Calculated properties

the ZnSe(110) [F$\bar{4}$3m]/InGaP$_2$(100) [P$\bar{4}$m2] [zincblende (110)] heterojunction was studied in DFT-HSE06 (remark: not checked against measurements), where its VBM of the film relative to the substrate equals -0.59 eV and its CBM of the film relative to the substrate equals -0.04 eV.
the BaTi$_2$O$_5$(10$\bar{1}$) [C2]/AlGaAs$_2$(100) [P$\bar{4}$m2] [zincblende (110)] heterojunction was studied in r2SCAN+rVV10 with HSE06 band edges, where its VBM of the film relative to the substrate equals -2.93 eV and its CBM of the film relative to the substrate equals -1.11 eV.
the Sr$_3$BiN(110) [Pm$\bar{3}$m]/Er$_2$O$_2$Se(01$\bar{1}$1) [P$\bar{3}$m1] heterojunction was studied in r2SCAN+rVV10 with HSE06 band edges (remark: 4f levels left out), where its VBM of the film relative to the substrate equals 2.64 eV and its CBM of the film relative to the substrate equals 0.40 eV.
Within r2SCAN+rVV10 with HSE06 band edges, the Cu$_2$CdGeSe$_4$(001) [I$\bar{4}$2m]/Li$_2$Se(110) [Fm$\bar{3}$m] heterojunction is found to have a VBM of the film relative to the substrate of 0.743 eV and a CBM of the film relative to the substrate of -2.11 eV.
the CdSnAs$_2$(110) [I$\bar{4}$2d]/InGaSb$_2$(112) [P$\bar{4}$m2] [zincblende (110)] heterojunction, lattice match 2 was studied in DFT-HSE06 (remark: not checked against measurements), where its VBM of the film relative to the substrate equals -0.60 eV and its CBM of the film relative to the substrate equals -0.52 eV.
Within r2SCAN+rVV10 with dielectric-dependent hybrid r2SCAN band edges, P-4m2 AlGaAs2(112) [zincblende (110)] on I-42d CuInSe2(110), fit 2 (remark: not checked against measurements) is found to have a VBM of the film relative to the substrate of -0.11 eV and a CBM of the film relative to the substrate of 0.97 eV.
the HfO$_2$(100) [P4$_2$/nmc]/AlN(11$\bar{2}$0) [P6$_3$mc] heterojunction was studied in r2SCAN+rVV10 with HSE06 band edges, where its VBM of the film relative to the substrate equals -1.63 eV and its CBM of the film relative to the substrate equals -0.97 eV.
Within r2SCAN+rVV10 with HSE06 band edges, Fm-3m CaF2(110) on Fm-3m Mg2Sn(110) is found to have a VBM of the film relative to the substrate of -7.85 eV and a CBM of the film relative to the substrate of 1.60 eV.
the Bi$_2$S$_3$(100) [Pnma]/PrScO$_3$(100) [Pnma] heterojunction was studied in r2SCAN+rVV10 with HSE06 band edges (remark: 4f levels left out), where its VBM of the film relative to the substrate equals 1.42 eV.
the MnTiO$_3$(01$\bar{1}$2) [R$\bar{3}$]/ZnO(11$\bar{2}$0) [P6$_3$mc] heterojunction was studied in r2SCAN+rVV10 with HSE06 band edges, where its VBM of the film relative to the substrate equals 0.99 eV and its CBM of the film relative to the substrate equals 1.82 eV.
the CuGaSe$_2$(101) [I$\bar{4}$2d]/CuInSe$_2$(101) [I$\bar{4}$2d] heterojunction was studied in DFT-HSE06 (remark: not checked against measurements), where its VBM of the film relative to the substrate equals -0.08 eV and its CBM of the film relative to the substrate equals 0.56 eV.
F-43m CdS(110) on Fd-3m Y2Ti2O7(110) was studied in r2SCAN+rVV10 with HSE06 band edges, where its VBM of the film relative to the substrate equals 1.41 eV and its CBM of the film relative to the substrate equals -0.978 eV.
the MgSiAs$_2$(110) [I$\bar{4}$2d]/AgGaS$_2$(110) [I$\bar{4}$2d] heterojunction was studied in r2SCAN+rVV10 with HSE06 band edges, where its VBM of the film relative to the substrate equals 0.799 eV and its CBM of the film relative to the substrate equals 0.285 eV.
Within r2SCAN+rVV10 with HSE06 band edges, the In$_2$O$_3$(110) [Ia$\bar{3}$]/RhF$_3$(10$\bar{1}$4) [R$\bar{3}$c] heterojunction is found to have a VBM of the film relative to the substrate of -0.38 eV and a CBM of the film relative to the substrate of -0.98 eV.
Within r2SCAN+rVV10 with HSE06 band edges, the Bi$_2$MgO$_6$(110) [P4$_2$/mnm]/AlAs(110) [F$\bar{4}$3m] heterojunction is found to have a VBM of the film relative to the substrate of -1.16 eV and a CBM of the film relative to the substrate of -2.07 eV.
R-3m RbSmO2(10-14) on R-3c Al2O3(11-23) was studied in r2SCAN+rVV10 with HSE06 band edges (remark: 4f levels left out), where its VBM of the film relative to the substrate equals 0.534 eV and its CBM of the film relative to the substrate equals -2.78 eV.
the CaNb$_2$O$_6$(100) [Pbcn]/HfZrO$_4$(102) [P2$_1$] [ferroelectric hafnia (210)] heterojunction was studied in r2SCAN+rVV10 with HSE06 band edges, where its VBM of the film relative to the substrate equals -0.298 eV and its CBM of the film relative to the substrate equals -0.733 eV.
Within r2SCAN+rVV10 with HSE06 band edges, Pnma SrCaGe(100) on Fm-3m PbS(100) is found to have a VBM of the film relative to the substrate of 0.636 eV and a CBM of the film relative to the substrate of 1.05 eV.
Within DFT-HSE06, the CdSnAs$_2$(110) [I$\bar{4}$2d]/AgInSe$_2$(110) [I$\bar{4}$2d] heterojunction (remark: not checked against measurements) is found to have a VBM of the film relative to the substrate of 0.55 eV and a CBM of the film relative to the substrate of -0.16 eV.
I-42d CdSnP2(110) on P-4m2 AlGaAs2(100) [zincblende (110)] was studied in r2SCAN+rVV10 with HSE06 band edges (remark: not checked against measurements), where its VBM of the film relative to the substrate equals -0.10 eV and its CBM of the film relative to the substrate equals -0.65 eV.
F-43m NbFeSb(110) on Fm-3m ZrO2(110) was studied in r2SCAN+rVV10 with HSE06 band edges, where its VBM of the film relative to the substrate equals 3.18 eV and its CBM of the film relative to the substrate equals -0.557 eV.
Within r2SCAN+rVV10 with HSE06 band edges, R-3m TlBiTe2(10-14) on F-43m SiC(110) is found to have a VBM of the film relative to the substrate of 1.04 eV and a CBM of the film relative to the substrate of -0.992 eV.
Within DFT-HSE06, the ZnSiAs$_2$(100) [I$\bar{4}$2d]/Ga$_2$AsP(001) [P$\bar{4}$m2] [zincblende (100)] heterojunction, lattice match 4 (remark: not checked against measurements) is found to have a VBM of the film relative to the substrate of 0.05 eV and a CBM of the film relative to the substrate of -0.03 eV.
the AlP(110) [F$\bar{4}$3m]/MgSc$_2$S$_4$(110) [Fd$\bar{3}$m] heterojunction was studied in r2SCAN+rVV10 with HSE06 band edges, where its VBM of the film relative to the substrate equals 1.32 eV and its CBM of the film relative to the substrate equals 0.98 eV.